Calculated properties

Calculations on Rb2LiGaF6 (Fm-3m) with DFT-LDA yield a cell volume (40 atoms) of 504.0 Å³ and a volume per atom of 12.60 Å³.
With GFN1-xTB (tight binding), we obtain for SnSi (F-43m) a cell volume of 219.6 Å³ and a number of formula units Z of 4.
Calculations on ordered BaHf0.5Ti0.5Se3 (P-3m1) with GGA-PBEsol yield a conventional cell volume (10 atoms) of 259.6 Å³.
Calculations on Ta2O5 (C2) with r²SCAN+rVV10 yield a cell volume (Z = 2) of 152.6 Å³.
Calculations on MoBr3 (Pmmn) with MS2 yield a cell volume of 518.4 Å³ and a number of formula units Z of 4.
Calculations on Y2NiO4 (I4/mmm) with MACE-MPA-0 (machine-learned potential) yield a unit cell volume of 179.9 Å³ and a number of atoms in the cell of 14.
Calculations on ordered Hf0.5Zr0.5S2 (Cm) with PET-OMAD-S+D3(BJ) (machine-learned potential) yield a cell volume of 495.8 Å³, a number of atoms in the cell of 24 and a volume per atom of 20.66 Å³.
With PET-OMat-S (machine-learned potential), we obtain for RuNi (C2/m) a unit cell volume of 98.80 Å³, a number of atoms in the cell of 8 and a volume per atom of 12.35 Å³.
Calculations on Ba3Bi2S8 (P-3m1) with PET-OMat-S (machine-learned potential) yield a unit cell volume of 403.6 Å³ and a number of formula units Z of 1.
With SevenNet-l3i5 (machine-learned potential), we obtain for SrZrO3 (P4mm) a unit-cell volume (5 atoms) of 74.47 Å³.
With PET-MAD-S 1.6 (machine-learned potential), we obtain for GaAl (Cm) a volume of the conventional unit cell of 197.8 Å³ and a number of atoms in the cell of 12.
Calculations on BaCaAg2AsP (C2/m) with r2SCAN meta-GGA yield a cell volume V of 578.3 Å³ and a number of formula units Z of 4.
Calculations on In4TeSe2S (P3m1) with SevenNet-l3i5+D3(BJ) (machine-learned potential) yield a unit cell volume of 244.7 Å³, a number of formula units Z of 1 and a volume per atom of 30.59 Å³.
Calculations on ordered Zr0.5Ti0.5S2 (Imma) with WC yield a unit cell volume of 498.1 Å³, a number of atoms in the cell of 24 and a volume per atom of 20.75 Å³.
With PBE+U, we obtain for BaNiF4 (Cmc21) a unit cell volume (Z = 4) of 363.4 Å³.
With BEEF-vdW, we obtain for SrCaNi (Cmcm) a volume of the unit cell (Z = 4) of 391.6 Å³ and a volume per atom of 32.63 Å³.
With HSEsol, we obtain for Tl2Ag7Zn16Al7Te32 (Cmm2) a conventional cell volume (Z = 2) of 3776 Å³.
With r2SCAN meta-GGA, we obtain for Nb3Mn3ZnSi2 (P-6) a unit-cell volume (9 atoms) of 134.0 Å³.
Calculations on Sr3SbFeO6 (R-3c) with PBE+U yield a unit-cell volume (hexagonal axes) of 1006 Å³ and a number of atoms in the cell of 66.
With DFT-LDA, we obtain for In2GaN3 (Imm2) a unit cell volume (Z = 2) of 165.8 Å³.
Calculations on NaHS (I4/m) with DFT-LDA yield a unit cell volume of 374.9 Å³ and a number of atoms in the cell of 24.
With r2SCAN meta-GGA, we obtain for ZnAsP (I212121) a volume of the conventional unit cell (12 atoms) of 239.2 Å³.
With r2SCAN meta-GGA, we obtain for LiO8 (Cm) a conventional cell volume (Z = 2) of 185.6 Å³.
Calculations on 2H-Si0.5Ge0.5 with r2SCAN meta-GGA yield a unit cell volume of 85.77 Å³ and a number of atoms in the cell of 4.
Calculations on NiAu7 (Fm-3m) with HISS yield a volume of the unit cell (Z = 4) of 533.9 Å³.
Calculations on cubic GeSe with LAK yield a cell volume V (8 atoms) of 190.4 Å³ and a volume per atom of 23.80 Å³.
Calculations on ZrS2 (R-3m) with rev-vdW-DF2 yield a cell volume V (hexagonal axes, 18 atoms) of 410.6 Å³.
With vdW-DF, we obtain for CdAsS2Br (C2/m) a unit cell volume (20 atoms) of 517.9 Å³.
Calculations on VSb2 (I4/mcm) with GGA-PBE yield a cell volume V (12 atoms) of 244.3 Å³.
Calculations on Ba3Lu2O5Te (P4/mmm) with MACE-MPA-0 (machine-learned potential) yield a unit cell volume (Z = 1) of 228.9 Å³.
Calculations on Au3NbTe4 (Ima2) with SevenNet-0 (machine-learned potential) yield a volume of the unit cell of 967.4 Å³ and a number of formula units Z of 4.
With HSE06+D3(BJ), we obtain for ordered GaTe0.75Se0.25 (P3m1) a cell volume V of 220.0 Å³ and a number of atoms in the cell of 8.